formula & symmetry & case & method & min. E$_{g}$^dir (G0W0, r2SCAN start) [eV] & lowest direct bandgap relative to the fundamental bandgap (one-shot GW from r2SCAN) [eV] \\
\hline
NaAlSe$_{2}$ & I4/mcm & start: r²SCAN & G0W0@r2SCAN & 4.31 & 0.30 \\
ordered AlSb$_{0.5}$As$_{0.5}$ & P-4m2 & start: r²SCAN & G0W0@r2SCAN & 1.63 & 0.00 \\